Computed values

| Formula | Symmetry | Functional | Debye temperature derived from elastic moduli [K] |
|---|---|---|---|
| HfPb2GeO8 | Immm, orthorhombic | GGA-PBEsol | 394.3 |
| SnSi4O9 | C2 | HSE | 630.7 |
| B2CTe | I-42d, tetragonal | r²SCAN | 735.9 |
| BaAgN2 | P4/mmm, tetragonal | GGA-PBEsol | 269.3 |
| LaBiInS4Cl | Cm, monoclinic | MACE-MPA-0+D3(BJ) (machine-learned potential) | 270.8 |
| Ag2CdSiS4 | Pmn21 | GGA-PBEsol | 236.8 |
| Ga3AsSb2 | P3m1, trigonal | GGA-PBEsol | 271.4 |
| TaCu2 | I4/mmm, tetragonal | SG4 | 295.1 |
| ordered InP0.8Sb0.2 | Cm, monoclinic | PET-OMAD-S (machine-learned potential) | 257.0 |